## IrRuSb5Te (space group C2/m), temperature: 300, grain: 50
Boltzmann equation in PET-MAD, on a structure that the potential relaxed and DFT didn't results
remark: without scattering by electrons
κph,b (300 K, MLIP + BTE): 12.31 W/m·K
κph ∥ c (300 K, BTE, ML potential): 10.96 W/m·K
average lattice thermal conductivity at room temperature for a grain size of 50 nm (BTE, machine-learning potential): 3.25 W/m·K